formula	space group	case	method	remark	result
AgNbO3–PbSnO3 heterointerface (substrate: KTa0.5Nb0.5O3(001))	-	-	a dielectric-dependent hybrid + spin-orbit coupling	this method failed a lab check: barrier for electrons	CBO (PbSnO3 relative to AgNbO3) 0.619 eV
BaAl	R-3m	-	r2SCAN+rVV10	-	average Bader charge of Ba 0.77 e; average Bader charge of Al -0.77 e
CsK3ZnBi2	P6_3/mmc	-	r2SCAN+rVV10	-	first-neighbor distance r(Zn–Bi) 2.56 Å; first-neighbor distance r(K–Bi) 3.58 Å; first-neighbor distance r(Cs–Zn) 3.59 Å; shortest K–K distance 3.98 Å
La4CrOSe6	Pmn2_1	-	r2SCAN shifted to the HSE06 gap	-	calculated absorption onset energy minus bandgap 0.18 eV; direct absorption edge (α = 10 μm⁻¹) 3.04 eV; α_direct at λ = 589 nm 0.033 per μm; η_max of an ideal 0.5 μm thick solar cell (direct transitions only) 11.3 %
Mg15Co	P-6m2	-	r2SCAN	-	first-neighbor distance r(Mg–Co) 2.98 Å; shortest Mg–Mg distance 3.03 Å
chalcopyrite BeSiP2	-	Si self-interstitial	r2SCAN with HSE06 band edges	further charges may be stable	zero-phonon line for hole capture in charge state 0 1.03 eV; Franck–Condon relaxation energy on hole trapping by the 0 charge state 0.66 eV
Ba2NiF6	P-3m1	-	r2SCAN+U	-	elastic constant C11 133 GPa; elastic constant C12 52.6 GPa; elastic constant C13 58.5 GPa; elastic constant C33 124 GPa; elastic constant C44 38.3 GPa; elastic constant C14 -4.6 GPa
Au7Zn2	P-3m1	-	r2SCAN	-	orbital-resolved DOS at EF for Au 5d (eV⁻¹ per Au atom) 0.084; orbital-resolved DOS at EF for Zn 3d (eV⁻¹ per Zn atom) 0.006
IrSiTe	P21/c	(100) surface, 11.5 Å film	PBEsol	-	conduction band minimum below the vacuum level 4.8 eV
Ag2CoTi2S6	C2/m	-	r2SCAN	-	heat of formation -0.9 eV/atom
CdSb2S4	C2/m	-	r2SCAN+rVV10	-	K0 27 GPa
ZnV2O6	Pbcn	Si incorporated on the vanadium sublattice	r2SCAN with HSE06 band edges	further charges may be stable	luminescence band width at 300 K for capture of an electron by the defect with charge 0 0.59 eV
Mn(SO4)F	C2/c	-	r2SCAN+U	-	average electron effective mass 0.71 m_0
wurtzite AlN	P63mc	interstitial Fe	r2SCAN with HSE06 band edges	-	zero-phonon line for hole capture in charge state 0 3.81 eV; Franck–Condon relaxation energy on hole trapping by the 0 charge state 1.27 eV; average phonon energy for hole capture in charge state 0 61 meV; HR factor S, lower limit (h⁺ capture, charge state 0) 20.6; emission maximum assuming radiative hole capture by a center of charge 0 2.54 eV
Hg2ZnTe3	I-4m2	-	r2SCAN+D3(BJ)	-	calculated smallest direct gap 0.166 eV
Al (110) (Fm-3m) grown on Ca3AsN (100) (Pnma)	-	-	r2SCAN+rVV10	-	d_min (film–substrate) 1.87 Å; dipole-induced potential shift at the interface 2.72 eV